Si(110) covered by Pt$_{2}$Si, with Te segregation | r²SCAN with HSE06 band edges (remark: this method failed its lab check) | E$_{c}$ − E$_{F}$ at the interface 0.38 eV | E$_{F}$ − E$_{v}$ at the interface 0.74 eV
LaAuAsH(11-20) surface (P3m1, No. 156), thickness t = 6.5 Å | r2SCAN (remark: doubtful: it includes the strain energy of another functional's geometry) | surface energy σ 0.73 J m⁻²
Mg$_{2}$Cu$_{3}$As (R-3m, No. 166) | r²SCAN+D3(BJ)-ATM | formation energy from the elements -0.18 eV per atom
SrB$_{2}$S$_{4}$ (P2$_{1}$/c, No. 14), S antisite on the B site, atomic position 4e: 0.27, 0.73, 0.82 | r²SCAN with HSE06 band edges (remark: further charges may be stable) | full width at half maximum of the emission band at 300 K for hole capture at charge -3 0.41 eV
NdBi$_{2}$O$_{4}$Cl (P4/mmm, No. 123), temp. 600 K | r2SCAN | lattice thermal conductivity along the a axis within a single 100 nm grain 3.3 W/m·K | κ$_{L}$ ∥ b (within one 100 nm grain) 3.3 W/m·K | κ$_{L}$ ∥ c (within one 100 nm grain) 0.57 W/m·K
kukharenkoite Ba$_{2}$Ce(CO$_{3}$)$_{3}$F | HSE06 | size of the largest magnetic moment inside any cerium atomic sphere 0.95 Bohr magnetons
BaYb2Mo4O16 (C2/c) | r2SCAN | on-site magnetic moment m_Yb 0.94 Bohr magnetons
AgGaCr$_{4}$S$_{8}$ (F-43m, No. 216) | r2SCAN | bulk elastic modulus 91 GPa
SrCu$_{2}$Al$_{3}$ (P6/mmm, No. 191) | r²SCAN+rVV10 | formation energy from the elements -0.31 eV per atom
Ba$_{4}$AuIn$_{3}$ (P4/mmm, No. 123) | r2SCAN | bulk elastic modulus 25 GPa
HfTaNbC$_{3}$ (Imm2, No. 44) | BEEF-vdW | DOS within ~0.2 eV of E$_{F}$ 0.298 states/eV per atom
Fd-3m Pd13Te3(100) on F-43m AlP(100) | r²SCAN+rVV10 | d$_{min}$ (film–substrate) 2.28 Å | interface dipole 0.01 eV
LaHg$_{3}$Al (I4mm, No. 107) | rMS-RPBEl | volume per atom 24.1 Å³/atom
ordered Hf$_{0.5}$Zr$_{0.5}$S$_{2}$ (C2/m, No. 12) | r²SCAN+rVV10 | formation energy relative to the convex hull 8 meV atom⁻¹ | E$_{coh}$ per atom 5.96 eV per atom | D$_{calc}$ 4.76 g/cm3 | formation enthalpy with spin-orbit coupling -1.792 eV per atom
Cu2MgSiSe4 (Pmn21), (110) surface, ending in MgSe over CuSe, from the bulk band edges | HSE06 | conduction band minimum below the vacuum level 3.49 eV
Li2Ag4In3 (C2/m), (310) surface | r2SCAN | work function Φ 4.13 eV